First-principles data

Zr4Te5S (space group C2/m)
functional: DFT (LDA)
remark: doubtful: it includes the strain energy of another functional's geometry
formation energy from the elements: -1.1 eV atom⁻¹